[r2SCAN+rVV10 with HSE06 band edges] monoclinic molybdenum dioxide (100) contact on ScAlN₂ (100) [wurtzite (11-20)] (remark: this method failed a lab check: a barrier's change between two metals on one substrate): Schottky barrier Φn = 2.55 eV, Schottky barrier Φp = 1.66 eV
[r2SCAN+rVV10 with HSE06 band edges] P63/mmc PtSb(10-11) on Fm-3m LiH(100), fit 2 (remark: this method failed a lab check: a barrier's change between two metals on one substrate): Schottky barrier Φn = 1.48 eV, Schottky barrier Φp = 2.49 eV
[r2SCAN with hybrid band edges] amorphous La0.6Al0.4O1.5 on SiGe (remark: a learned potential made the glass; this method failed its lab check): electron barrier height = 2.449 eV, hole barrier height = 2.639 eV
[r2SCAN with hybrid band edges] amorphous Hf0.6La0.4O1.54N0.17 on 4H-SiC (remark: a learned potential made the glass; this method failed a lab check: barrier for electrons): electron barrier height = 0.445 eV
[r2SCAN+rVV10 with HSE06 band edges] AuSn₄ (110) contact on cadmium bromide (0001) [4H polytype] (remark: this method failed a lab check: a barrier's change between two metals on one substrate): Schottky barrier Φn = 0.33 eV, Schottky barrier Φp = 3.56 eV
[r2SCAN+rVV10 with HSE06 band edges] Fm-3m Cu(100) on I-43m Li3NbO4(100) (remark: this method failed a lab check: a barrier's change between two metals on one substrate): Schottky barrier Φn = 1.35 eV, Schottky barrier Φp = 4.14 eV
[r2SCAN with HSE06 band edges] tungsten mononitride/cadmium sulfide (0001) Schottky junction (remark: this method failed its lab check): Schottky barrier Φn = 0.75 eV, Schottky barrier Φp = 1.42 eV
[r2SCAN with HSE06 band edges] niobium monoboride/N-terminated diamond (100) Schottky junction (remark: this method failed its lab check): Schottky barrier Φn = 3.53 eV, Schottky barrier Φp = 1.77 eV
[r2SCAN+rVV10 with HSE06 band edges] Pt₂Ge₃ (100) contact on tetragonal hafnium oxide (101) (remark: this method failed a lab check: a barrier's change between two metals on one substrate): Schottky barrier Φn = 2.71 eV, Schottky barrier Φp = 3.60 eV
[r2SCAN+rVV10 with HSE06 band edges] Fm-3m TiC(100) on I-42d CuBSe2(110) (remark: this method failed a lab check: a barrier's change between two metals on one substrate): Schottky barrier Φn = 1.88 eV, Schottky barrier Φp = 0.47 eV
[r2SCAN+rVV10 with HSE06 band edges] cubic tantalum nitride (100) contact on Ba₂ZrO₄ (001) (remark: this method failed a lab check: a barrier's change between two metals on one substrate): Schottky barrier Φn = 0.155 eV, Schottky barrier Φp = 4.45 eV
[r2SCAN with HSE06 band edges] Yb₃Si₅/zinc telluride (110) Schottky junction (remark: this method failed a lab check: a barrier's change between two contacts on one III–V crystal; this method failed a lab check: a barrier's change between two nitrides or other such compounds on Si or Ge): Schottky barrier Φn = 1.06 eV, Schottky barrier Φp = 0.90 eV
[r2SCAN with HSE06 band edges] BePd/c-BN (110) Schottky junction (remark: this method failed its lab check): Schottky barrier Φn = 2.47 eV, Schottky barrier Φp = 3.31 eV
[r2SCAN+rVV10 with HSE06 band edges] nickel (110) contact on indium arsenide (110) (remark: this method failed a lab check: a barrier's change between two metals on one substrate): Schottky barrier Φn = -0.47 eV, Schottky barrier Φp = 0.76 eV
[r2SCAN+rVV10 with HSE06 band edges] copper (110) contact on YNiBi (110) (remark: this method failed a lab check: a barrier's change between two metals on one substrate): Schottky barrier Φn = 0.264 eV, Schottky barrier Φp = -0.0452 eV
[r2SCAN+rVV10 with HSE06 band edges] Pmmn Cu3Al(100) on P42/mnm ZnSb2O6(101) (remark: this method failed a lab check: a barrier's change between two metals on one substrate): Schottky barrier Φn = -0.26 eV, Schottky barrier Φp = 3.07 eV